DFT results

## CeAgPO in R-3m
r2SCAN+rVV10 results
cell volume (hexagonal axes): 420.7 Å³
number of formula units Z: 6